First-principles data

r2SCAN gives InB3P2As2 [Amm2] a unit cell volume (Z = 2) of 259.0 Å³.
PBEsol gives SnSi [Pmma] a unit cell volume (8 atoms) of 212.4 Å³.
HSE06 predicts that Nb4CuAg [P4mm] has a unit cell volume (Z = 1) of 101.4 Å³.
PBEsol gives PdCoSi [Amm2] a unit cell volume (18 atoms) of 226.1 Å³.
LDA gives ScLa2AlO6 [R-3] a unit cell volume (hexagonal axes, Z = 3) of 348.5 Å³.
LDA gives SnCuO2 [P4mm] (remark: doubtful: it relaxed to a cell whose proportions differ from the given one's by over 8%) a unit cell volume (4 atoms) of 55.42 Å³.
PET-OMat-S (machine-learned potential) predicts that TiWN [Cmmm] has a unit cell volume (12 atoms) of 148.2 Å³.
r2SCAN gives Bi6TeO12 [R-3] a unit cell volume (hexagonal axes) of 892.1 Å³ and a number of formula units Z of 3.